## WC-type TaC, titanium atom occupying a tantalum lattice site (Ti$_\text{Ta}$), 1 out of 18
LDA results
electronic DOS in a window of about ±0.4 eV centered on the Fermi energy: 0.723 states/eV per atom

## ScHf2Nb (space group Pmm2), Na substituting for Hf (next to 6 Hf, 2 Nb and 4 Sc), 25% Na
PBEsol results
electronic DOS in a window of about ±0.4 eV centered on the Fermi energy: 1.050 states/eV per atom

## IrPt (space group P4/mmm, no. 123)
PBE results
electronic DOS in a window of about ±0.4 eV centered on the Fermi energy: 1.373 states/eV per atom
shear modulus (VRH average): 125.1 GPa
VRH-averaged elastic modulus E: 329.2 GPa
largest normal-mode wavenumber at the simulation cell's Brillouin-zone center: 185.5 cm-1
enthalpy of mixing ΔH$_{mix}$ with respect to pure Fm$\bar{3}$m platinum and Fm$\bar{3}$m iridium: 110.7 meV atom⁻¹
ν (Hill average): 0.316

## TaAl (space group P4/mmm)
PBEsol results
electronic DOS in a window of about ±0.4 eV centered on the Fermi energy: 0.429 states/eV per atom
free-carrier plasma energy averaged over all directions: 5.364 eV
in-plane Drude plasma frequency: 4.718 eV
bare c-axis plasma frequency ω$_{p}$,c: 6.465 eV
product of resistivity and electron mean free path, averaged over directions: 12.96 10⁻¹⁶ Ω m²
ab-plane ρ × λ: 15.94 10⁻¹⁶ Ω m²